Crystal & Space group & Method & Cell volume (Z = 2) [Å³] & Volume per atom [Å³] \\
\hline
Bi2S3 & P21/m & PET-OMat-S (machine-learned potential) & 299.2 & 29.92 \\